crystal  symmetry  case  method  remark  result
orthorhombic RuWCo₂  #25  1 + 1 superlattice  PBEsol  -  density 13.72 g/cm³; mean distance to the nearest neighbour 2.519 Å; lattice constant a 2.628 Å; lattice constant b 4.139 Å; lattice constant c 4.482 Å; mean distance from Ru to its 12 nearest neighbours 2.586 Å
monoclinic Bi₃GaTe₆  #8  -  r2SCAN+rVV10  -  density 7.07 g/cm³; energy above competing phases 28 meV/atom; cohesive energy 2.84 eV/atom; states at Fermi level 0.13 per eV per atom
orthorhombic CoPd  #65  -  r2SCAN  -  density 10.4 g/cm³
amorphous Mo₀.₄₄B₀.₄Co₀.₁W₀.₀₆  -  -  r2SCAN  a learned potential made the glass  density 9.31 g/cm³
amorphous Al₀.₆₇Si₀.₁₇La₀.₁₆O₁.₅₉  -  -  r2SCAN+rVV10  a learned potential made the glass  density 3.680 g/cm³; Young's modulus 111.126 GPa; mean coordination of the cations 4.831; mean bond length 1.955 Å; formation energy -3.282 eV/atom
NiMnS2  I-42d  -  r2SCAN+rVV10  -  density 4.04 g/cm³; energy above competing phases 85 meV/atom; cohesive energy 4.35 eV/atom; states at Fermi level 0.58 per eV per atom
amorphous Fe₀.₆₇B₀.₂₇Ta₀.₀₆  -  -  r2SCAN  a learned potential made the glass  density 8.205 g/cm³; mean coordination 12.07; mean bond length 2.459 Å; formation energy -0.020 eV/atom
rhombohedral Li₁₆Mn₇TiTe₈O₄₈  #146  -  r2SCAN+U  -  density 5.12 g/cm³; energy above competing phases 67 meV/atom
orthorhombic HfMnSn₂  #55  -  r2SCAN  -  density 9.72 g/cm³; energy above competing phases 16 meV/atom; cohesive energy 4.23 eV/atom; states at Fermi level 0.45 per eV per atom
LaCuTe2  P21/c  -  r2SCAN+rVV10  -  density 6.83 g/cm³; energy above competing phases 45 meV/atom; cohesive energy 4.51 eV/atom
amorphous Si₀.₆₄B₀.₁₈Mg₀.₁₈O₁.₇₃  -  -  r2SCAN+rVV10  a learned potential made the glass  density 2.298 g/cm³; Young's modulus 61.539 GPa; mean coordination of the cations 3.894; mean bond length 1.665 Å; formation energy -2.876 eV/atom
cubic Mg₄Pt₃Cd  #229  -  r2SCAN+rVV10  -  density 10.18 g/cm³; cohesive energy 4.02 eV/atom; states at Fermi level 0.369 per eV per atom
amorphous Ge19S81  -  -  a learned potential  -  density 2.249 g/cm³; number density 34.052 atoms/nm³; mean coordination 2.386
monoclinic NbV₅C₃  #12  -  r2SCAN  -  density 6.10 g/cm³; energy above competing phases 106 meV/atom; cohesive energy 6.32 eV/atom; states at Fermi level 0.65 per eV per atom
cubic Mn₂WSi  #225  -  r2SCAN  -  density 11.25 g/cm³; energy above competing phases 127 meV/atom; cohesive energy 4.91 eV/atom; states at Fermi level 0.25 per eV per atom
Mg2MnTi3O8  R-3m  -  r2SCAN  -  density 4.03 g/cm³; energy above competing phases 67 meV/atom; cohesive energy 6.07 eV/atom; states at Fermi level 0.21 per eV per atom